Simulation summary

| Crystal | Space group | Case | Method | Mean ratio of phonon linewidth to phonon frequency at 300 K from the Boltzmann equation with MLIP force constants [%] |
|---|---|---|---|---|
| Pb3SeS2 | P-3m1 | temperature: 300 | Boltzmann equation in PET-MAD, on a structure that the potential relaxed and DFT didn't | 12.48 |
| CaMo2O7 | P21 | temperature: 300 | Boltzmann equation in PET-MAD, on a structure that the potential relaxed and DFT didn't | 20.03 |
| cubic Zn3As2 | #206 | temperature: 300 | Boltzmann equation in PET-MAD, on a structure that the potential relaxed and DFT didn't | 29.94 |